First-principles data

| Compound | Symmetry | Theory | Lowest optical phonon frequency at Γ (imaginary shown as negative) [cm-1] |
|---|---|---|---|
| Pt4TiGa3Ge4 | P-43m | r2SCAN | 80.20 |